First-principles data

Cd₃FeY₁₀ [P6₃/mmc, #194] by r²SCAN -> Y 4d PDOS per atom integrated over occupied states 2.2, yttrium 4d band centre (filled states only, Fermi level at zero) -1.06 eV, Fe 3d PDOS per atom integrated over occupied states 6.9, iron 3d band centre (filled states only, Fermi level at zero) -1.78 eV, Cd 4d PDOS per atom integrated over occupied states 9.9, cadmium 4d band centre (filled states only, Fermi level at zero) -8.74 eV
Pt₃RhLa₂Ge₄ [P4̄m2, #115] by r²SCAN -> Pt 5d PDOS per atom integrated over occupied states 8.9, platinum 5d band centre (filled states only, Fermi level at zero) -4.10 eV, Ge 4s PDOS per atom integrated over occupied states 1.4, germanium 4s band centre (filled states only, Fermi level at zero) -9.22 eV, Ge 4p PDOS per atom integrated over occupied states 2.7, germanium 4p band centre (filled states only, Fermi level at zero) -3.77 eV
NiCu14Au [Amm2] by r²SCAN -> Ni 3d PDOS per atom integrated over occupied states 9.0, nickel 3d band centre (filled states only, Fermi level at zero) -1.32 eV, Cu 3d PDOS per atom integrated over occupied states 9.8, copper 3d band centre (filled states only, Fermi level at zero) -2.90 eV, Au 5d PDOS per atom integrated over occupied states 9.7, gold 5d band centre (filled states only, Fermi level at zero) -5.47 eV
GaCu₆Sc₁₂ [Im3̄, #204] by r²SCAN -> Sc 3d PDOS per atom integrated over occupied states 1.9, scandium 3d band centre (filled states only, Fermi level at zero) -1.52 eV, Cu 3d PDOS per atom integrated over occupied states 9.7, copper 3d band centre (filled states only, Fermi level at zero) -3.84 eV, Ga 4s PDOS per atom integrated over occupied states 1.3, gallium 4s band centre (filled states only, Fermi level at zero) -6.56 eV